According to r2SCAN with HSE06 band edges, an O-for-P substitution in MoFe₂P₁₂ (Pbcn, orthorhombic) (site 8d at 0.09 0.44 0.36) has a transition level above valence band (+1/0) of 0.56 eV and a transition level below conduction band (+1/0) of 0.08 eV.

According to DFT (r2SCAN), SrAl₂As₂O₇ (R32, rhombohedral) (at 300 K) has a cubic forces at classical thermal displacements percent of harmonic of 15, a four phonon percent of heat carrying phonons scattering of 11 and a tunnelling percent of conductivity of 5.

At the DFT (r2SCAN) level, TiPd₂ (I4/mmm, tetragonal) shows a states at the Fermi level per eV per atom of its element (Ti 3d) of 0.97 and a states at the Fermi level per eV per atom of its element (Pd 4d) of 0.19.

At the OFR2 level, In2MnZnF6 (Fm-3m) (+1% biaxial strain in the (110) plane) shows a net moment of 0.50 μB per atom.

According to HSE06+BSE, LiZnPO₄ (I4̄, tetragonal) has a binding energy of the lowest direct exciton of 1.427 eV, an energy of the lowest bright exciton of 5.652 eV and a refractive index at 589 nm with excitons of 1.659.

According to HSE06+SOC, electrons in MgPtAu₂O₄ (P2/m, monoclinic) has a Seebeck coefficient at 900 K (doping 1e+18 per cm³) of -180 μV/K, a Seebeck coefficient at 900 K (doping 1e+19 per cm³) of -474 μV/K, a Seebeck coefficient at 900 K (doping 1e+20 per cm³) of -299 μV/K and a Seebeck coefficient at 900 K (doping 1e+21 per cm³) of -131 μV/K.

At the DFT (r2SCAN) level, Zn₄P₆N₁₂Se (I4̄3m, cubic) shows a rms displacement along one axis at 298 K (Zn) of 0.074 Å, a rms displacement along one axis at 298 K (P) of 0.053 Å, a rms displacement along one axis at 298 K (N) of 0.066 Å and a rms displacement along one axis at 298 K (Se) of 0.075 Å.

According to DFT (r2SCAN), CaIn on amorphous ZrO2 (remark: a learned potential made the glass; this method failed a lab check: effective work function on HfO₂) has an effective work function of 3.557 eV.

According to r2SCAN+SOC, electrons in Hf(AsO₄)F (C2/m, monoclinic) has a highest power factor over relaxation time (300 K) of 12 ×10¹⁰ W/(m K² s), a highest power factor over relaxation time (600 K) of 25 ×10¹⁰ W/(m K² s) and a highest power factor over relaxation time (900 K) of 33 ×10¹⁰ W/(m K² s).

According to r2SCAN+rVV10, CuTe (P3̄m1, trigonal) has a states at Fermi level with spin-orbit coupling of 0.52 per eV per atom.

According to DFT (r2SCAN), SrMgIn (P4/nmm) has a resistivity times mean free path along worst axis of 76.5 ×10⁻¹⁶ Ω m².

At the DFT (r2SCAN) level, Cu₆TiNbS₈ (P4̄m2, tetragonal) shows a resistivity times mean free path along worst axis of 41.3 ×10⁻¹⁶ Ω m².